- rhombohedral Cs2NaC2O6 (space group R-3m): r2SCAN unsigned quadrupole coupling constant (QCC) of Na 2.25 MHz, highest ν_NQR(Na) 1.12 MHz, Vzz at the C nucleus 2.93 ×10²¹ V/m², (Vxx − Vyy)/Vzz at the C site 0.00, Vzz at the O nucleus 9.77 ×10²¹ V/m², (Vxx − Vyy)/Vzz at the O site 0.36